Computed values

Crystal, Space group, Theory, Cell volume V (16 atoms) [Å³]
potassium aurate (KAuO2), "Cmcm, No. 63", PET-OMat-S (machine-learned potential), 329.6